Calculations on valence-band holes in anti-NiAs-type rhodium monoboride with HSE06 + SOC yield a highest power factor over relaxation time (300 K) of 0.0058 ×10¹⁰ W/(m K² s).
Calculations on PdGa3 (space group Cmcm) with r2SCAN yield a states at the Fermi level per eV per atom of its element (Pd 4d) of 0.12, a states at the Fermi level per eV per atom of its element (Ga 4s) of 0.063 and a states at the Fermi level per eV per atom of its element (Ga 4p) of 0.20.
Calculations on Al16Rh7Hf6 (space group No. 225) with r2SCAN yield an absorption of a small sphere in water (400 to 700 nm) of 13 μm²/μm³ and an absorption of a small sphere in water (700 to 1350 nm) of 7.1 μm²/μm³.
With vdW-DF-cx, we obtain for spinel cadmium chromium sulfide a lattice constant a of 10.196 Å. In the lab, CdCr2S4 (Fd-3m) shows a = 10.19 Å (spinel).
With r2SCAN, we obtain for sodalite-type Al6Sr4O12Se a volume of 17.6 Å³ per atom.
With r2SCAN, we obtain for Ca2Rh2O7 (space group Fd-3m) a permittivity at 633 nm (ε1) of 1.3 and a permittivity at 633 nm (ε2) of 2.7.
Calculations on NbZrI6 (space group No. 162) with r²SCAN+D3(BJ) (remark: doubtful: the cells may be in different spin or electronic states, so their differences needn't come from the stated change) yield a density of 5.384 g/cm³, a mean distance to the nearest neighbour of 2.856 Å, a lattice constant a of 7.278 Å, a lattice constant c of 6.357 Å and a mean distance from the Nb site to its 6 nearest neighbours of 2.851 Å.
With r2SCAN, we obtain for CsAcC2O6 (space group No. 15) a bulk modulus of 46 GPa.
Calculations on BeCu3Mg2 (space group No. 194) with PBEsol yield a volume of 13.2 Å³ per atom.
With HSE06, we obtain for Fe2EuRaO5 (space group No. 139) a sizes of the largest moments within atomic spheres (Eu) of 6.30 μB and a sizes of the largest moments within atomic spheres (Fe) of 3.79 μB.
With r²SCAN+U, we obtain for CrAgOF4 (space group No. 2) (evaluated at temperature T = 300 K) a frequency below which heat is carried in 100 nm grains (50%) of 71 cm-1 and a frequency below which heat is carried in 100 nm grains (90%) of 308 cm-1.
With r2SCAN, we obtain for BiPt2Pd4 (space group No. 12) an electrons per atom (filled shells, Pd 4d) of 9.3, a band centre from the Fermi level (filled shells, Pd 4d) of -2.70 eV, an electrons per atom (filled shells, Pt 5d) of 9.0, a band centre from the Fermi level (filled shells, Pt 5d) of -2.90 eV, an electrons per atom (filled shells, Bi 6s) of 1.7 and a band centre from the Fermi level (filled shells, Bi 6s) of -11.61 eV.
With r2SCAN, we obtain for Ga3MgBa (space group No. 63) a colour CIELAB (L*) of 75, a colour CIELAB (a*) of 2, a colour CIELAB (b*) of -4 and a colour CIELAB (C*) of 5.
With r²SCAN+U, we obtain for La2NiGeO6 (space group P21/c) a bulk over shear modulus of 2.07, a longitudinal sound speed of 6.24 km/s, a transverse sound speed of 3.39 km/s, a mean sound speed of 3.78 km/s, a Debye temperature of 494 K and a minimum lattice thermal conductivity of 1.4 W/(m K).
Calculations on Cr5CoIr6 (space group Immm) with r2SCAN yield a states at the Fermi level per eV per atom of its element (Cr 3d) of 0.74, a states at the Fermi level per eV per atom of its element (Co 3d) of 0.72 and a states at the Fermi level per eV per atom of its element (Ir 5d) of 0.62.
Calculations on Pb3Xe11F58P6 (space group No. 12) with r²SCAN+rVV10 yield a formation energy of -1.94 eV per atom.
With r²SCAN + SOC, we obtain for InCuGeSe4 (space group No. 82) (remark: The undoped crystal's own electrons and holes change the coefficient by 10 μV/K or more up to 10¹⁸ per cm³ at 900 K, and the second set's often at heavier doping and lower temperature too. Those values hang on the gap, and on giving electrons and holes the same relaxation time. r2SCAN usually makes a gap too narrow. HSE06 gives these bands a gap of 1.64 eV) a undoped Seebeck coefficient (a, 600 K) of -634 μV/K, a undoped Seebeck coefficient (a, 900 K) of -442 μV/K, a undoped Seebeck coefficient (c, 600 K) of -517 μV/K and a undoped Seebeck coefficient (c, 900 K) of -291 μV/K.
With r2SCAN, we obtain for CsCl-type ZnAg a superconducting temperature at other mu star (0.10) of 0.35 K and a superconducting temperature at other mu star (0.16) of 0.00 K.
Calculations on RbSb2 (space group No. 12) with r²SCAN+rVV10 yield a calculated least direct gap of 0.95 eV and a calculated band gap with spin-orbit coupling of 0.57 eV.
Calculations on PtC10N2H8Cl4 ((2,2'-bipyridine)tetrachloroplatinum(IV)) (space group No. 2) with r²SCAN+rVV10 yield an electron density of states mass of 2.7 m_e, an effective density of conduction states at 300 K of 1.1e+20 per cm³, a distance to the next conduction band of 0.46 eV, a hole density of states mass of 20 m_e, an effective density of valence states at 300 K of 2.3e+21 per cm³ and a distance to the next valence band of 0.24 eV.
With DD-r²SCANH+SOC, we obtain for Hg2CdMgSe4 (space group No. 6) (with the lattice vectors of MgCdHg2S4) (remark: doubtful: a control may not isolate what it is meant to, or may not be quite as described) a calculated band gap of 1.69 eV.
Calculations on GaNb5P2 (space group No. 140) with r2SCAN yield a states at the Fermi level per eV per atom of its element (Nb 4d) of 0.69, a states at the Fermi level per eV per atom of its element (Ga 4s) of 0.006, a states at the Fermi level per eV per atom of its element (Ga 4p) of 0.099 and a states at the Fermi level per eV per atom of its element (P 3p) of 0.10.
With r2SCAN, we obtain for Al4FeMn (space group No. 123) a density of 4.54 g/cm³, an energy above competing phases of 35 meV/atom, a cohesive energy of 3.93 eV/atom and a states at Fermi level of 0.21 per eV per atom.
Calculations on Ti6AuGa (space group Pm-3) with r2SCAN yield a quadrupole coupling size (Ga) of 0.207 MHz and a highest NQR line (Ga) of 0.104 MHz.